With r²SCAN+U, we obtain for tetragonal FeScTeO<sub>6</sub> (P4<sub>2</sub>nm) an iron phonon band centre of 239 cm-1, a scandium phonon band centre of 284 cm-1, a tellurium phonon band centre of 256 cm-1 and an oxygen phonon band centre of 459 cm-1.

With r2SCAN, we obtain for orthorhombic Zr<sub>3</sub>GeO (Cmcm) a zirconium phonon band centre of 176 cm-1, a germanium phonon band centre of 193 cm-1 and an oxygen phonon band centre of 364 cm-1.

With r2SCAN, we obtain for orthorhombic Ti<sub>4</sub>GaC<sub>2</sub> (Cmcm) a titanium phonon band centre of 267 cm-1, a gallium phonon band centre of 181 cm-1 and a carbon phonon band centre of 552 cm-1.

With r²SCAN+rVV10, we obtain for orthorhombic Sr<sub>2</sub>CaP<sub>4</sub> (Fdd2) a strontium phonon band centre of 122 cm-1, a calcium phonon band centre of 160 cm-1 and a phosphorus phonon band centre of 240 cm-1.

With r²SCAN+rVV10, we obtain for MgZrCl6 (P-31c) a magnesium phonon band centre of 238 cm-1, a zirconium phonon band centre of 175 cm-1 and a chlorine phonon band centre of 179 cm-1.

Calculations on rhombohedral CdRhF<sub>6</sub> (R-3) with r2SCAN yield a cadmium phonon band centre of 122 cm-1, a rhodium phonon band centre of 279 cm-1 and a fluorine phonon band centre of 294 cm-1.

With r2SCAN, we obtain for tetragonal Ba<sub>2</sub>HoTaO<sub>6</sub> (I4/m) a barium phonon band centre of 96 cm-1, a holmium phonon band centre of 152 cm-1, a tantalum phonon band centre of 182 cm-1 and an oxygen phonon band centre of 373 cm-1.

Calculations on orthorhombic CdS (Pmmn) with r²SCAN+rVV10 yield a cadmium phonon band centre of 98 cm-1 and a sulfur phonon band centre of 240 cm-1.

With r²SCAN+U, we obtain for Zn2VO(PO4)2 (I4cm) a zinc phonon band centre of 183 cm-1, a vanadium phonon band centre of 340 cm-1, a phosphorus phonon band centre of 647 cm-1 and an oxygen phonon band centre of 502 cm-1.

Calculations on Mn3CrO8 (P63mc) with r²SCAN+U yield a manganese phonon band centre of 336 cm-1, a chromium phonon band centre of 309 cm-1 and an oxygen phonon band centre of 484 cm-1.

Calculations on orthorhombic SnO<sub>2</sub> (Pbcn) with r2SCAN yield a tin phonon band centre of 214 cm-1 and an oxygen phonon band centre of 472 cm-1.

Calculations on CaCrTi(PO4)3 (R3c) with r²SCAN+U yield a calcium phonon band centre of 192 cm-1, a chromium phonon band centre of 325 cm-1, a titanium phonon band centre of 334 cm-1, a phosphorus phonon band centre of 650 cm-1 and an oxygen phonon band centre of 510 cm-1.